{"compound": "cubic IrPS", "space_group": "#198", "method": "r²SCAN", "remark": "signs depend on the cell's orientation", "electro-optical coefficient r41 [pm/V]": -0.01}
{"compound": "monoclinic stannous phosphite", "space_group": "#9", "method": "r²SCAN and r²SCAN+rVV10", "remark": "signs depend on the cell's orientation", "electro-optical coefficient r53 [pm/V]": 3.00, "electro-optical coefficient r33 [pm/V]": 2.55, "electro-optical coefficient r51 [pm/V]": 2.32, "electro-optical coefficient r31 [pm/V]": 2.31, "electro-optical coefficient r11 [pm/V]": 1.91, "electro-optical coefficient r13 [pm/V]": 1.74}